DFT results

Crystal & Symmetry & Case & lab value & Functional & Remark & Result \\
\hline
Ba$_{5}$Ta$_{4}$O$_{15}$ (0001) on top of InGaO$_{3}$ (0001) & - & - & - & r²SCAN+rVV10 with HSE06 band edges & - & hole barrier from Ba$_{5}$Ta$_{4}$O$_{15}$ into InGaO$_{3}$ 3.07 eV; electron barrier from InGaO$_{3}$ into Ba$_{5}$Ta$_{4}$O$_{15}$ 4.12 eV \\
SrMg$_{2}$SbBi & P3m1, No. 156 & - & - & r2SCAN & - & lowest zone-center optical phonon frequency (negative if imaginary) 65.90 cm⁻¹; isotropic average of the lattice thermal conductivity tensor at 300 K 4.702 W/(m K); phonon thermal conductivity κ$_{ph}$ in the plane normal to c at 300 K 5.079 W/(m K); c-axis lattice thermal conductivity at 300 K 3.949 W/(m K); isotopically pure lattice thermal conductivity κ$_{pure}$ at 300 K, averaged over x, y and z 4.754 W/(m K) \\
SrH2S2 & - & sheet, two layers, turned 180°, H over S & - & r²SCAN+D3(BJ) & - & interlayer binding energy of the bilayer 0.199 J/m² \\
Cu0.875Ag0.125AlS2 & I-42d & random alloy & - & HSE06 & - & energy gap to the conduction band edge at the zone-boundary point k = (0, 0, 1) 3.38 eV \\
MnInF$_{3}$ & Pm-3m, No. 221 & - & - & r²SCAN+U & - & electron DOS effective mass 1.1 m0; effective density of states for electrons at T = 300 K 2.9e+19 per cm³; gap to the next-higher conduction band in the same spin channel 1.12 eV; effective mass of a hole (m*$_{h}$) 12 m0; density of states effective mass of holes 37 m0; effective density of states at the valence band edge at 300 K 5.7e+21 per cm³ \\
Pb$_{5}$CdSeTe$_{5}$ & P3m1, No. 156 & (0001) plane strained biaxially by -2.4% & - & PET-OMAD-S (machine-learned potential) & - & mean atomic volume 30.8 Å^3/atom \\
InGaSb (In content 62.5%)/InAsSb (Sb content 75%) heterojunction, (110) orientation, at the in-plane lattice constant of InAs$_{0.25}$Sb$_{0.75}$ & - & - & - & HSE06 + spin-orbit coupling & a layer has next to no gap & electron barrier from In$_{0.625}$Ga$_{0.375}$Sb into InAs$_{0.25}$Sb$_{0.75}$ -0.207 eV; hole barrier from In$_{0.625}$Ga$_{0.375}$Sb into InAs$_{0.25}$Sb$_{0.75}$ 0.121 eV; computed band gap E$_{g}$ of In$_{0.625}$Ga$_{0.375}$Sb 0.032 eV; computed band gap E$_{g}$ of InAs$_{0.25}$Sb$_{0.75}$ -0.054 eV \\
1T-SnSe$_{2}$ & P-3m1, No. 164 & - & band gap 1.0 eV (n-type) & HSE06 & - & computed band gap E$_{g}$ 1.30 eV \\
NdSe (100)/BaZnOS (010) stack & - & - & - & r²SCAN+rVV10 & this method failed a lab check: work of separation & work of separation 0.56 J/m² \\
NbFe$_{4}$Pt$_{5}$ & P4/mmm, No. 123 & - & - & r2SCAN & - & net spin moment 0.00 Bohr magnetons per atom \\
Ba$_{8}$Rh$_{3}$Pd & R-3m, No. 166 & - & - & r²SCAN+rVV10 & metallic, and in good metals electrons carry most of the heat & bulk modulus divided by modulus of rigidity 1.93; longitudinal wave speed c$_{L}$ 2.06 km s⁻¹; speed of sound (transverse waves) 1.14 km s⁻¹; Debye sound velocity v$_{D}$ 1.27 km s⁻¹; T$_{D}$ 109 K; minimum lattice thermal conductivity 0.20 W/(m K) \\
TiMnS$_{4}$ & P2/m, No. 10 & 2D sheet, number of layers: 2 & - & rVV10 & - & cleavage energy 0.41 J/m² \\
α-CaZn$_{2}$(PO$_{4}$)$_{2}$ & - & at T = 300 K & - & r2SCAN & - & size of cubic forces relative to harmonic forces in per cent for classical thermal motion 14; percent of heat-carrying phonon scattering due to four-phonon processes 18; percentage of κ$_{lat}$ carried by phonon coherences 17 \\
NdRuSiF & P4/nmm, No. 129 & - & - & r2SCAN & - & modulus of elasticity in shear 66 GPa; Young's modulus of elasticity 166 GPa \\
TiTaIrNi$_{5}$ & Pmm2, No. 25 & - & - & PBEsol & - & lowest zone-center optical phonon frequency (negative if imaginary) 120.9 cm⁻¹ \\
Na$_{3}$PaGe$_{2}$Se$_{6}$ & C2/m, No. 12 & - & - & r²SCAN+rVV10 & - & electron DOS effective mass 20 m0; effective density of states for electrons at T = 300 K 2.2e+21 per cm³; energy separation to the next conduction band 0.06 eV; effective mass of a hole (m*$_{h}$) 0.80 m0; density of states effective mass of holes 2.8 m0; effective density of states at the valence band edge at 300 K 1.2e+20 per cm³ \\
Hf$_{2}$MoAu & P4/mmm, No. 123 & - & - & r2SCAN & - & wavelength of the reflectance dip 580 nm; reflectivity at the dip wavelength 46 % \\
BaNiGa$_{3}$ & I4mm, No. 107 & - & - & r2SCAN & - & N_5d(E$_{F}$) of Ba in states/(eV·Ba atom) 0.53; N_3d(E$_{F}$) of Ni in states/(eV·Ni atom) 0.66; N_4s(E$_{F}$) of Ga in states/(eV·Ga atom) 0.050; N_4p(E$_{F}$) of Ga in states/(eV·Ga atom) 0.42 \\
MnScInS$_{3}$ & Cmcm, No. 63 & - & - & r2SCAN & - & normalized volume derivative of the magnetic moment, (V/M)(dM/dV) -0.02; inverse volume compressibility 21.4 GPa \\
C$_{12}$H$_{16}$Cl$_{4}$N$_{2}$O$_{6}$Pd & P-1, No. 2 & - & - & r²SCAN+rVV10 & - & modulus of elasticity in shear 6.8 GPa; Young's modulus of elasticity 18.2 GPa; negative ratio of transverse to axial strain 0.34; density 2.01 g cm⁻³; inverse volume compressibility 15.2 GPa; universal elastic anisotropy (A$_{U}$) 7.7 \\
LaZrSbO$_{6}$ & P312, No. 149 & - & - & r2SCAN & - & computed E$_{g}$^dir 3.978 eV \\
NbSbO$_{4}$ & P-1, No. 2 & - & NbSbO4 (stibiocolumbite, Pna21): refractive index 2.419 (single crystal, at 589 nm, middle principal value) & r²SCAN shifted to the HSE06 gap & - & RI (long-wavelength limit) 2.25; optical permittivity ε$_{opt}$ 5.06; 589 nm refractive index 2.33; long-wavelength birefringence 0.100; Δn(589 nm) 0.111; ν$_{d}$ 20 \\
RhPt$_{5}$ & Cmmm, No. 65 & - & - & r2SCAN & - & formation energy from the elements -0.01 eV atom⁻¹ \\
VCrIr2 & P4/mmm & - & - & r2SCAN & - & optical dielectric constant (real part, 633 nm) -2.7; imaginary dielectric function ε$_{2}$(633 nm) 34 \\
La4FeSn & P-1 & - & - & r2SCAN & - & mean net atomic charge of La from Bader analysis 0.80 e; mean net atomic charge of Fe from Bader analysis -1.35 e; mean net atomic charge of Sn from Bader analysis -1.85 e \\
Al$_{2}$SiTe & I-42d, No. 122 & - & - & an independent-particle absorption spectrum (r²SCAN, shifted to HSE06's gap) & - & computed absorption onset relative to the band gap 0.98 eV; Δn(589 nm) 0.005; 589 nm refractive index 3.48 \\
orthorhombic Sb$_{2}$Se$_{3}$ & Pnma, No. 62 & F$_{\mathrm{Se}}$, Wyckoff position 4c at (0.24, 0.25, 0.23), growth conditions giving the defect its lowest formation energy & - & r²SCAN+rVV10 with HSE06 band edges & The perfect crystal gains by a distortion that a defect or a carrier set off in another calculation, so it is probably unstable at 0 K, and these numbers are for the undistorted form & formation energy with the Fermi level at midgap 0.74 eV \\
La$_{2}$W$_{3}$O$_{12}$ & C2/c, No. 15 & - & density 6570 kg/m³, formation enthalpy -4540 kJ/mol, or -2.768 eV/atom & r2SCAN & - & convex hull distance ΔE$_{hull}$ 0.0 meV/atom; atomisation energy per atom 6.74 eV atom⁻¹; density 6.56 g cm⁻³; formation energy with SOC -2.858 eV atom⁻¹ \\
AgBiP$_{2}$Se$_{6}$ & R-3, No. 148 & Br$_{\mathrm{Se}}$, 18f site at (0.0, 0.37, 0.63), most favorable growth conditions for the defect & - & r²SCAN+rVV10 with HSE06 band edges & - & charge-state +1 formation energy (E$_{F}$ at the VB maximum) 0.37 eV; charge-state -1 formation energy (E$_{F}$ at the VB maximum) 2.14 eV \\
Zn$_{2}$SnSiP$_{4}$ & I-4, No. 82 & Vac$_{\mathrm{Sn}}$, in the growth limit that most favours this defect & - & r²SCAN with HSE06 band edges & further charges may be stable & charge-state -4 formation energy (E$_{F}$ at the VB maximum) 9.41 eV \\
K$_{2}$Tl$_{2}$V$_{2}$O$_{7}$ & P-3m1, No. 164 & N$_{\mathrm{O}}$ & - & r²SCAN, against HSE06's band edges & - & dopant acceptor ionization energy E$_{A}$ − E$_{V}$ 0.78 eV; ionization energy of the deepest defect level, measured from the nearer band edge 0.78 eV \\
RuSi4P4 & P1 & - & - & r2SCAN & - & average linear thermal expansion coefficient at 100 K 1.2 ×10⁻⁶ K⁻¹; average linear thermal expansion coefficient at 200 K 3.5 ×10⁻⁶ K⁻¹; average linear thermal expansion coefficient at 300 K 4.8 ×10⁻⁶ K⁻¹; average linear thermal expansion coefficient at 400 K 5.4 ×10⁻⁶ K⁻¹; average linear thermal expansion coefficient at 500 K 5.7 ×10⁻⁶ K⁻¹; average linear thermal expansion coefficient at 700 K 5.9 ×10⁻⁶ K⁻¹ \\